Formula & Symmetry & Theory & Result \\
\hline
MnNiPdAu & I$\bar{4}$m2 & r2SCAN & average Bader charge of Mn 0.95 e; average Bader charge of Ni 0.14 e; average Bader charge of Pd -0.41 e; average Bader charge of Au -0.69 e \\
Ag$_{3}$InBr$_{8}$ & C2/m & r²SCAN+rVV10 & average Bader charge of Ag 0.62 e; average Bader charge of In 1.52 e; average Bader charge of Br -0.42 e \\
YFeRh$_{4}$Ga$_{2}$ & P4/mmm & r2SCAN & average Bader charge of Y 1.61 e; average Bader charge of Fe 0.74 e; average Bader charge of Rh -0.76 e; average Bader charge of Ga 0.35 e \\
LiTlCeBr$_{6}$ & P$\bar{3}$1c & r²SCAN+rVV10 & average Bader charge of Li 0.91 e; average Bader charge of Tl 0.73 e; average Bader charge of Ce 2.05 e; average Bader charge of Br -0.62 e \\
SrCu2Ge2 & I4/mmm & r2SCAN & average Bader charge of Sr 1.37 e; average Bader charge of Cu -0.14 e; average Bader charge of Ge -0.54 e \\
Rb$_{3}$SBr & Pnma & r²SCAN+rVV10 & average Bader charge of Rb 0.79 e; average Bader charge of S -1.52 e; average Bader charge of Br -0.85 e \\
Ce$_{2}$TeF$_{4}$ & R$\bar{3}$m & r²SCAN+U & average Bader charge of Ce 2.20 e; average Bader charge of Te -1.16 e; average Bader charge of F -0.81 e \\
LaNi5Zn7 & Imm2 & r2SCAN & average Bader charge of La 1.44 e; average Bader charge of Ni -0.37 e; average Bader charge of Zn 0.06 e \\
Ir3Si7 & Im-3m & r2SCAN & average Bader charge of Ir -2.15 e; average Bader charge of Si 0.92 e \\
Y4ZrAl5 & P4/mmm & r2SCAN & average Bader charge of Y 1.34 e; average Bader charge of Zr 0.75 e; average Bader charge of Al -1.22 e \\
RbSrZnF$_{6}$ & Imma & r2SCAN & average Bader charge of Rb 0.93 e; average Bader charge of Sr 1.73 e; average Bader charge of Zn 1.72 e; average Bader charge of F -0.73 e \\
U$_{3}$Co$_{2}$Si$_{7}$ & Cmmm & r2SCAN & average Bader charge of U 1.38 e; average Bader charge of Co -0.95 e; average Bader charge of Si -0.32 e \\
Y$_{2}$NiAg & P2$_{1}$/m & r2SCAN & average Bader charge of Y 1.54 e; average Bader charge of Ni -1.58 e; average Bader charge of Ag -1.51 e \\
La$_{3}$PtCu & P$\bar{1}$ & r2SCAN & average Bader charge of La 1.06 e; average Bader charge of Pt -1.86 e; average Bader charge of Cu -1.32 e \\
C$_{10}$H$_{17}$N$_{3}$PbS$_{2}$ & P$\bar{1}$ & r²SCAN+rVV10 & average Bader charge of N -1.14 e; average Bader charge of H 0.14 e; average Bader charge of Pb 1.17 e; average Bader charge of C 0.08 e; average Bader charge of S -0.46 e \\
Mg$_{2}$FeRh$_{5}$B$_{2}$ & P4/mbm & r2SCAN & average Bader charge of Mg 1.63 e; average Bader charge of Fe 0.59 e; average Bader charge of Rh -0.76 e; average Bader charge of B -0.03 e \\